Simulation summary

compound	symmetry	functional	permittivity at 633 nm (ε1)	permittivity at 633 nm (ε2)
Ir₂PtRh₆	#12	r²SCAN	-35	34
AlPdZr₄	#97	r²SCAN	-6.1	19